Computed values

At the PBEsol+SOC level, Mn2Ga2Sn [P-3m1] (remark: another spin order may be lower) shows a net moment of 4.29 μB/formula unit.

At the r2SCAN+rVV10 level, Y2PtP2S [P-1] shows a net magnetic moment of 0.00 μB per formula unit.

At the r2SCAN level, orthorhombic AgNiF3 [Cmcm] shows a net magnetic moment of 0.00 μB per formula unit.

At the r2SCAN level, cubic Cu6ScO8 [Fm-3m] shows a magnetic moment of 0.91 μB/formula unit.